Simulation summary

Formula, Symmetry, Theory, Result
Ba3IrIn, "P2_1/c, #14", r²SCAN+rVV10, cell volume (20 atoms) 751.6 Å³
MgHfO3, "C2/m, #12", DFT (PBEsol), volume of the conventional unit cell 246.9 Å³; number of formula units Z 4